Calculations on Ca2LaCBi (P4/mmm) with r2SCAN+rVV10 yield a nearest-neighbour Ca–C distance of 2.52 Å, a nearest-neighbour La–C distance of 2.55 Å and a nearest-neighbour La–Bi distance of 3.57 Å.
With DFT-r2SCAN, we obtain for Mg3Ag12In (P4/mmm) an Ag–Ag nearest-neighbor distance of 2.90 Å, a nearest-neighbour Mg–Ag distance of 2.90 Å and a nearest-neighbour Ag–In distance of 2.93 Å.
With r2SCAN+rVV10, we obtain for I₆Na₂RbSm (#146) a nearest-neighbour Sm–I distance of 3.09 Å, a nearest-neighbour Na–I distance of 3.13 Å and a nearest-neighbour Rb–I distance of 3.51 Å.
With r2SCAN+rVV10, we obtain for Cs2Li2US4 (C2/m) a nearest-neighbour Li–S distance of 2.42 Å, a nearest-neighbour U–S distance of 2.69 Å and a nearest-neighbour Cs–S distance of 3.53 Å.
With DFT-r2SCAN, we obtain for YCuSn (P4/nmm) a nearest-neighbour Cu–Sn distance of 2.71 Å and a nearest-neighbour Y–Cu distance of 2.97 Å.
With DFT-r2SCAN, we obtain for CCrHf (#189) a nearest-neighbour Cr–C distance of 2.17 Å and a nearest-neighbour Hf–C distance of 2.46 Å.
Calculations on AlHg₂RbSe₄ (#23) with r2SCAN+rVV10 yield a nearest-neighbour Al–Se distance of 2.40 Å, a nearest-neighbour Hg–Se distance of 2.49 Å and a nearest-neighbour Rb–Se distance of 3.53 Å.
Calculations on CoFeHf₂ (#225) with DFT-r2SCAN yield a nearest-neighbour Hf–Co distance of 2.73 Å and a nearest-neighbour Hf–Fe distance of 2.73 Å.
With DFT-r2SCAN, we obtain for Co₆P₅Sc₃ (#59) a nearest-neighbour Co–P distance of 2.17 Å and a nearest-neighbour Sc–P distance of 2.71 Å.
Calculations on rubidium tetrathiomolybdate (#62) with r2SCAN+rVV10 yield a nearest-neighbour Mo–S distance of 2.18 Å and a nearest-neighbour Rb–S distance of 3.26 Å.
With r2SCAN+rVV10, we obtain for Fr₄O₄Os (#87) a nearest-neighbour Os–O distance of 1.90 Å and a nearest-neighbour Fr–O distance of 2.87 Å.
With DFT-r2SCAN, we obtain for PdSeTe (#31) a nearest-neighbour Te–Se distance of 2.63 Å and a nearest-neighbour Pd–Se distance of 2.64 Å.
Calculations on CuNbSi (#62) with DFT-r2SCAN yield a nearest-neighbour Cu–Si distance of 2.33 Å and a nearest-neighbour Nb–Si distance of 2.64 Å.
Calculations on AgAlS₄Sn (#74) with DFT-r2SCAN yield a nearest-neighbour Al–S distance of 2.45 Å, a nearest-neighbour Ag–S distance of 2.46 Å and a nearest-neighbour Sn–S distance of 2.56 Å.
Calculations on Ca₅Sb₆Sn₂ (#55) with r2SCAN+rVV10 yield a nearest-neighbour Sn–Sb distance of 2.82 Å and a nearest-neighbour Ca–Sb distance of 3.14 Å.
With DFT-r2SCAN, we obtain for SrPd2P2 (I4/mmm) a P–P nearest-neighbor distance of 2.22 Å, a nearest-neighbour Pd–P distance of 2.51 Å and a nearest-neighbour Sr–P distance of 3.20 Å.
With DFT-r2SCAN, we obtain for GaPt₄Pu₂Si₃ (#115) a nearest-neighbour Pt–Si distance of 2.37 Å, a nearest-neighbour Pt–Ga distance of 2.49 Å and a nearest-neighbour Pu–Pt distance of 3.20 Å.
With r2SCAN+rVV10, we obtain for GeNp₃S₈Tl₃ (#166) a nearest-neighbour Ge–S distance of 2.71 Å, a nearest-neighbour Np–S distance of 2.72 Å and a nearest-neighbour Tl–S distance of 3.19 Å.
Calculations on BaAg2SnSe2S2 (C2) with r2SCAN+rVV10 yield a nearest-neighbour Sn–S distance of 2.40 Å, a nearest-neighbour Ag–S distance of 2.51 Å, a nearest-neighbour Sn–Se distance of 2.53 Å, a nearest-neighbour Ag–Se distance of 2.54 Å and a nearest-neighbour Ba–S distance of 3.33 Å.
Calculations on AgHfKS₂Se (#11) with DFT-r2SCAN yield a nearest-neighbour Ag–S distance of 2.49 Å, a nearest-neighbour Hf–S distance of 2.59 Å, a nearest-neighbour Hf–Se distance of 2.64 Å and a nearest-neighbour K–S distance of 3.20 Å.
With DFT-r2SCAN, we obtain for BaAu4Si2 (Cmmm) a nearest-neighbour Au–Si distance of 2.53 Å and a nearest-neighbour Ba–Au distance of 3.30 Å.
With DFT-r2SCAN, we obtain for Ba₃CaO₉Pt₂ (#164) a nearest-neighbour Pt–O distance of 1.93 Å, a nearest-neighbour Ca–O distance of 2.23 Å and a nearest-neighbour Ba–O distance of 2.90 Å.
Calculations on B₄Li₆O₉ (#14) with DFT-r2SCAN yield a nearest-neighbour B–O distance of 1.33 Å and a nearest-neighbour Li–O distance of 1.88 Å.
With DFT-r2SCAN, we obtain for La5In2Sb (I4/mcm) an In–In nearest-neighbor distance of 3.19 Å, a nearest-neighbour La–In distance of 3.29 Å and a nearest-neighbour La–Sb distance of 3.37 Å.